DFT results

Q: What does r²SCAN give for La2RuIr3Sb4 (No. 115)?
A: The shear modulus is 50.8 GPa, the Young's modulus is 136 GPa, the Poisson ratio is 0.34, the density is 11 g/cm³, the hydrostatic bulk modulus is 141 GPa and the universal anisotropy index is 0.04.

Task: estimate the r²SCAN result for V3B2 (No. 127).
Answer: plasma energy 4.1 eV, root mean square Fermi speed 0.45 ×10⁶ m/s, states of both spins at Fermi level 0.31 per eV per atom, electron phonon coupling lambda 0.18, transport electron phonon coupling 0.18 and phonon energy below which half of the transport coupling lies 40 meV

Q: What does r²SCAN+rVV10 give for NaLiSi10O21 (P-1)?
A: The density is 2.49 g/cm³, the energy above competing phases is 51 meV/atom and the cohesive energy is 6.29 eV/atom.

Q: What does r²SCAN give for YPdPtIn (P63mc)?
A: The volume is 20.2 Å³ per atom.

Task: estimate the r²SCAN+rVV10 result for OsSbSe (No. 14).
Answer: formation energy -0.25 eV per atom

Q: What does r²SCAN give for LiHgO (No. 12)?
A: The r2SCAN gap without the coupling is 1.81 eV.

Q: What does r²SCAN+U give for AgMgCrF6 (No. 163) (temperature: 300 K)?
A: The median free path (heat carriers) is 8.2 nm, the median speed (heat carriers) is 1.9 km/s and the median lifetime (heat carriers) is 4.2 ps.

Task: estimate the r²SCAN+SOC result for hole carriers in LaBi5O9 (No. 8) (remark: The undoped crystal's own electrons and holes change the coefficient by 10 μV/K or more up to 10¹⁸ per cm³ at 900 K, and the second set's often at heavier doping and lower temperature too. Those values hang on the gap, and on giving electrons and holes the same relaxation time. r2SCAN usually makes a gap too narrow. HSE06 gives these bands a gap of 2.06 eV).
Answer: Seebeck coefficient at 900 K (doping 1e+18 per cm³) 740 μV/K, Seebeck coefficient at 900 K (doping 1e+19 per cm³) 554 μV/K, Seebeck coefficient at 900 K (doping 1e+20 per cm³) 354 μV/K and Seebeck coefficient at 900 K (doping 1e+21 per cm³) 151 μV/K

Task: estimate the r²SCAN result for the (001) surface of Sc5Si2Te (I4/mcm) (ending in 2 Sc over ScSi2).
Answer: work function 3.42 eV

Q: What does r²SCAN shifted to the HSE06 gap give for ordered Sr3.5Ca0.5IrO6 (No. 155)?
A: The refractive index at long wavelengths is 2.32, the electronic permittivity is 5.37, the refractive index at 589 nm is 1.41, the birefringence at long wavelengths is 0.279, the birefringence at 589 nm is 0.777 and the onset of direct absorption at 1 per μm is 1.42 eV.

Task: estimate the r²SCAN result for Pd4InGe (No. 62).
Answer: states at the Fermi level per eV per atom of its element (Pd 4d) 0.23, states at the Fermi level per eV per atom of its element (In 5s) 0.10, states at the Fermi level per eV per atom of its element (In 5p) 0.36, states at the Fermi level per eV per atom of its element (Ge 4s) 0.096 and states at the Fermi level per eV per atom of its element (Ge 4p) 0.41

Task: estimate the r²SCAN result for YAgHfS4 (Imma).
Answer: strongest infrared line 205 cm-1, strongest infrared line's intensity 588 km/mol, total infrared intensity 3474 km/mol and highest polar longitudinal frequency 341 cm-1